{"formula": "1L-SnS on a NiAl(110) electrode", "xc": "r2SCAN+rVV10", "unrelaxed work of separation [J/m²]": 1.070, "spacing [Å]": 2.533, "work function of the contact [eV]": 4.894, "change of vacuum level on adding the sheet [eV]": -0.688}
{"formula": "1L-PtS2 on an Ir(110) electrode", "xc": "r2SCAN+rVV10", "unrelaxed work of separation [J/m²]": 2.327, "spacing [Å]": 2.035, "work function of the contact [eV]": 4.839}
{"formula": "1L-PtSe2 on an Ag(111) electrode", "xc": "r2SCAN+rVV10", "unrelaxed work of separation [J/m²]": 0.886, "spacing [Å]": 2.563, "work function of the contact [eV]": 4.413}
{"formula": "monolayer HfS2 on Ti(11-20)", "xc": "r2SCAN+rVV10", "remark": "the sheet didn't stay whole", "unrelaxed work of separation [J/m²]": 3.60, "spacing [Å]": 1.38, "work function of the contact [eV]": 3.26, "change of vacuum level on adding the sheet [eV]": 1.82}